First-principles data

Ir3V(0001) surface (P63/mmc) (thickness t = 4.3 Å) was studied in PBEsol+DMFT, where its γel equals 17.868 mJ/(mol K²). Within PBEsol+DMFT, a (001) film of CrHfP (roughly 8 Å in thickness, outermost Hf sites occupied by Zr) is found to have a γel of 7.434 mJ/(mol K²).